{"compound": "gahnite (Al2ZnO4)", "system": "uniaxially strained by -0.75% along [110]", "method": "WC", "theoretical direct gap Eg,dir [eV]": 4.044}